When VCo4Be3 (No. 229) is calculated with r2SCAN, the cell volume V is 149.3 Å³ and the number of atoms in the cell is 16.

We ran PBEsol on MgP4 (P21/c) and found that its cell volume (10 atoms) is 193.2 Å³.

We ran LDA on Hf5SiN8 (No. 216) and found that its unit-cell volume (Z = 4) is 669.2 Å³.

We ran r2SCAN on YPt2Zn2 (No. 11) and found that its unit cell volume (Z = 2) is 184.2 Å³.